ordered LiTa0.5Nb0.5O3 (space group R3) | r2SCAN | Frohlich binding (hole) 304 meV | Frohlich binding (electron) 327 meV
calcite-type GaBO3 | r2SCAN | Frohlich binding (hole) 306 meV | Frohlich binding (electron) 160 meV